DFT results

Compound	Space group	Theory	Result
hexagonal CuLaPd	P-62m, hexagonal	optPBE-vdW	conventional cell volume 193.8 Å³; number of atoms in the cell 9
NbMoN2	P-6m2	PET-OMat-S (machine-learned potential)	volume of the conventional unit cell 84.71 Å³; number of atoms in the cell 8; volume per atom 10.59 Å³
rhombohedral Se<sub>2</sub>TlY	R-3m, rhombohedral	optB88-vdW	unit cell volume (hexagonal axes) 352.0 Å³; number of formula units Z 3
monoclinic Se<sub>5</sub>Sr<sub>3</sub>Zr	C2/c, monoclinic	r²SCAN	volume of the conventional unit cell (36 atoms) 1105 Å³
InBiTe2	R3m	SevenNet-0 (machine-learned potential)	unit cell volume (hexagonal axes) 431.8 Å³; number of atoms in the cell 12
cubic Cl<sub>3</sub>SbSr<sub>3</sub>	Pm-3m, cubic	HSEsol	unit cell volume 241.0 Å³; number of formula units Z 1; volume per atom 34.43 Å³
rhombohedral ordered SnTe<sub>0.5</sub>Se<sub>0.5</sub>	R-3m, rhombohedral	r²SCAN	conventional cell volume (hexagonal axes, 12 atoms) 356.3 Å³
tsumoite (BiTe)	-	r2SCAN+rVV10	cell volume V 421.1 Å³; number of atoms in the cell 12
diamond-cubic Ge	-	GFN1-xTB (tight binding)	volume of the unit cell 195.0 Å³; number of atoms in the cell 8
Ni4Bi2S	Cmcm	r2SCAN+rVV10	unit-cell volume (28 atoms) 497.0 Å³
hexagonal AlPdSc	P6<sub>3</sub>/mmc, hexagonal	r²SCAN	unit cell volume 104.0 Å³; number of formula units Z 2
triclinic C<sub>8</sub>H<sub>6</sub>N<sub>2</sub>O<sub>2</sub>S<sub>4</sub>	P-1, triclinic	HSE06+D3	unit-cell volume (Z = 1) 280.5 Å³
NaLiNb2O6	R3	DFT-LDA	unit-cell volume (hexagonal axes, 30 atoms) 330.1 Å³
orthorhombic FeNiPtRh	Pmmm, orthorhombic	AM05	unit cell volume (4 atoms) 50.86 Å³
orthorhombic As<sub>2</sub>FePdSr	F222, orthorhombic	PET-OMat-S (machine-learned potential)	cell volume 401.4 Å³; number of atoms in the cell 20
Ca2SbO3(OH)3	P31m	r²SCAN	unit-cell volume (12 atoms) 144.0 Å³
orthorhombic AlAsInSb	Pmm2, orthorhombic	PET-OMat-S (machine-learned potential)	volume of the conventional unit cell 236.5 Å³; number of formula units Z 2; volume per atom 29.56 Å³
monoclinic Br<sub>2</sub>CdO<sub>2</sub>Sr<sub>2</sub>	C2/m, monoclinic	DFT-LDA	volume of the unit cell (Z = 2) 304.2 Å³
orthorhombic B<sub>2</sub>Ni<sub>5</sub>O<sub>10</sub>Zr	Pnma, orthorhombic	r2SCAN+U	conventional cell volume (72 atoms) 705.6 Å³
Mg5HgTe6	P3m1	MACE-MPA-0 (machine-learned potential)	unit cell volume (12 atoms) 420.3 Å³
NiAuPb2	P-3m1	r2SCAN+rVV10	unit cell volume (4 atoms) 85.66 Å³; volume per atom 21.42 Å³
rhombohedral Co<sub>4</sub>GaMn<sub>2</sub>	R-3m, rhombohedral	r²SCAN	volume of the conventional unit cell (hexagonal axes) 484.7 Å³; number of atoms in the cell 42
hexagonal BHTi	P6<sub>3</sub>/mmc, hexagonal	r²SCAN	volume of the unit cell (12 atoms) 93.72 Å³
AuBe	R-3m	GGA-PBEsol	unit cell volume (hexagonal axes, 6 atoms) 80.24 Å³